First-principles data

DFT-r2SCAN predicts that Ta2Th2O9 (space group C222_1) has a bulk modulus B of 194 GPa.